Computed values

r²SCAN predicts that orthorhombic Au2Ba5OPt [Cmc2_1] has a rigidity modulus of 9.7 GPa, a Young's modulus of 25.5 GPa, a negative ratio of transverse to axial strain of 0.32, a D_calc of 6.86 g cm⁻³, an inverse volume compressibility of 22.1 GPa and an elastic anisotropy index Aᵁ of 0.92. r²SCAN gives hexagonal BaYZn4 [P6/mmm] an absorption cross section per unit volume of a small sphere in water from 400 to 700 nm of 22 μm²/μm³ and an absorption cross section per unit volume of a small sphere in water from 700 to 1350 nm of 5.8 μm²/μm³. r²SCAN gives orthorhombic N7P4Rb [Pnma] a maximum phonon frequency of 1366 cm⁻¹, an ωLO,max at Γ of 1366 cm⁻¹, a centroid of the phonon DOS of 588 cm⁻¹, an equivalent Debye temperature for the first phonon frequency moment of 1128 K, a maximum phonon gap width Δω_max of 163 cm⁻¹ and a zero-point energy of 109.3 meV per atom. r2SCAN+rVV10 predicts that C6H4N2S2 [P21/c] has a rigidity modulus of 6.7 GPa, a Young's modulus of 17.4 GPa, a negative ratio of transverse to axial strain of 0.30, a D_calc of 1.68 g cm⁻³, an inverse volume compressibility of 13.4 GPa and an elastic anisotropy index Aᵁ of 2.7.